Calculated properties

## Zr2C (dizirconium carbide) (R-3m, rhombohedral)
DFT (LDA) results
unit cell volume (hexagonal axes, 9 atoms): 148.3 Å³

## KNaMgSiS4 (I222, orthorhombic)
MACE-MPA-0 (machine-learned potential) results
unit cell volume: 360.4 Å³
number of formula units Z: 2
volume per atom: 22.52 Å³

## PdCuZnGa (F-43m, cubic)
DFT-r2SCAN results
unit cell volume (16 atoms): 217.0 Å³

## CdCl2-type nickel(II) iodide (R-3m, rhombohedral)
rev-vdW-DF2 results
remark: not the ground state
unit cell volume (hexagonal axes): 259.4 Å³
number of atoms in the cell: 9
volume per atom: 28.83 Å³

## CaYSc2O5 (Cmcm, orthorhombic)
DFT-PBE results
unit cell volume: 452.9 Å³
number of atoms in the cell: 36

## RhHf7Ti16O48 (P1, triclinic)
DFT-r2SCAN results
unit cell volume (Z = 1): 820.8 Å³
volume per atom: 11.40 Å³

## MgHgZnS3 (Imm2)
DFT-PBEsol results
unit cell volume: 266.9 Å³
number of atoms in the cell: 12

## FeCo6Ni2 (Immm, orthorhombic)
DFT-PBEsol results
unit cell volume: 188.4 Å³
number of atoms in the cell: 18